Calculated properties

AgPd2Te3 (P-3m1, no. 164) was studied in DFT-r2SCAN, where its permittivity at 633 nm (ε1) equals -5.5 and its permittivity at 633 nm (ε2) equals 28. La8RuPd2C (P2/m, no. 10) was studied in DFT-r2SCAN, where its permittivity at 633 nm (ε1) equals 0.77 and its permittivity at 633 nm (ε2) equals 15. ScHfNi (Pnma, no. 62) was studied in DFT-r2SCAN, where its permittivity at 633 nm (ε1) equals 2.7 and its permittivity at 633 nm (ε2) equals 18. Within DFT-r2SCAN, ScIrZnGa (F-43m) is found to have a permittivity at 633 nm (ε1) of 6.1 and a permittivity at 633 nm (ε2) of 15. Within DFT-r2SCAN, ZrIn (P4/mmm, no. 123) is found to have a permittivity at 633 nm (ε1) of 3.0 and a permittivity at 633 nm (ε2) of 17. Within DFT-r2SCAN, Ti2CdC (P63/mmc) is found to have a permittivity at 633 nm (ε1) of 0.36 and a permittivity at 633 nm (ε2) of 14. Within DFT-r2SCAN, YPt2In7 (I4/mmm) is found to have a permittivity at 633 nm (ε1) of -4.3 and a permittivity at 633 nm (ε2) of 26. Within DFT-r2SCAN, Sc4Ni7Ge6 (Im-3m, no. 229) is found to have a permittivity at 633 nm (ε1) of -2.7 and a permittivity at 633 nm (ε2) of 17.